Ni$_{4}$Co$_{5}$ (I4/mmm, no. 139) / r²SCAN / distance to the convex hull 24 meV atom⁻¹ / E$_{coh}$ 4.69 eV atom⁻¹ / DOS at the Fermi level 0.87 per eV per atom / unrenormalised electronic heat capacity coefficient 18.45 mJ/(mol K²) / density 9.22 g/cm3
K6CdTe4 (P63mc) / r2SCAN+rVV10 / S$_{vib}$ at 50 K 107 J/(mol K) / S$_{vib}$ at 100 K 246 J/(mol K) / S$_{vib}$ at 200 K 420 J/(mol K) / S$_{vib}$ at 298 K 527 J/(mol K) / S$_{vib}$ at 600 K 716 J/(mol K) / S$_{vib}$ at 1000 K 856 J/(mol K)